K2Nd(NO3)5·2H2O (Fdd2) | HSE06 (remark: 4f levels left out) | theoretical smallest direct band-gap energy E_g,dir 5.60 eV
calcium lanthanum copper oxide CaLa2Cu2O7 (I4/mmm) | r2SCAN | occupation n_5d per La atom 1.2 | band center ε_5d − E_VBM of occupied La states -3.16 eV | occupation n_4f per La atom 0.2 | band center ε_4f − E_VBM of occupied La states -2.32 eV | occupation n_3d per Cu atom 8.9 | band center ε_3d − E_VBM of occupied Cu states -3.78 eV